According to DFT-r2SCAN, Ti3Mn2Ag [No. 123] has a maximum phonon energy of 44 meV.
At the DFT-r2SCAN level, divanadium carbide [No. 60] shows a maximum phonon energy of 92 meV.
At the DFT-r2SCAN level, Ba3GaGe3 [No. 44] shows a maximum phonon energy of 28 meV.
At the PBEsol + SOC level, TaW7 [No. 123] shows a maximum phonon energy of 28 meV.
According to PBEsol + SOC, Ca2Pt3ZnSi4 [No. 115] has a maximum phonon energy of 46 meV.